First-principles data

Ba₂UTiO₆ (Fm-3m)
functional: r2SCAN meta-GGA
density: 7.35 g/cm³
energy above competing phases: 1 meV/atom
cohesive energy: 6.54 eV/atom
states at Fermi level: 0.24 per eV per atom

orthorhombic NaOH
functional: DFT (PBE)
density: 1.95 g/cm³
energy above competing phases: -113 meV/atom
cohesive energy: 3.48 eV/atom
observed: density = 2.03 g/cm³, cohesive energy = 999.75 kJ/mol (enthalpy of atomisation at 298.15 K)

Tl₂Mg₃Te₄ (Ibam)
functional: r2SCAN+rVV10
density: 5.50 g/cm³
cohesive energy: 2.99 eV/atom

CoMnO₂ (R-3m)
functional: r2SCAN+U
density: 5.89 g/cm³
energy above competing phases: 12 meV/atom

ScGaN₂ (R3m)
functional: DFT (PBEsol)
density: 4.628 g/cm³
mean distance to the nearest neighbour: 1.988 Å
lattice constant a: 3.303 Å
lattice constant c: 16.26 Å
mean distance from the Ga site to its 4 nearest neighbours: 1.993 Å

La₂MoO₆ (I-42m)
functional: r2SCAN+rVV10
density: 5.29 g/cm³
cohesive energy: 6.63 eV/atom

LaCl (P6₃/mmc)
functional: r2SCAN+rVV10
density: 5.79 g/cm³
energy above competing phases: -41 meV/atom

TmTi₃Bi₄ (Fmmm)
functional: r2SCAN meta-GGA
density: 10.22 g/cm³
energy above competing phases: -7 meV/atom
states at Fermi level: 0.38 per eV per atom

InSiHS (Pmn2₁)
functional: r2SCAN+rVV10
density: 3.37 g/cm³
energy above competing phases: 45 meV/atom
cohesive energy: 3.53 eV/atom

GdFeO3 (Pnma)
functional: DFT (PBE)
density: 7.42 g/cm³
energy above competing phases: 3 meV/atom
cohesive energy: 5.97 eV/atom
observed: density = 7.531 g/cm³ (single crystal, X-ray density, X-ray diffraction)

Mn₁₆O₃₁ (Fmm2)
functional: r2SCAN+U
density: 5.09 g/cm³
energy above competing phases: 36 meV/atom

Lu₃As₂Te (P6₃/mmc)
functional: r2SCAN+rVV10
density: 9.26 g/cm³
energy above competing phases: -20 meV/atom
cohesive energy: 5.40 eV/atom
states at Fermi level: 0.22 per eV per atom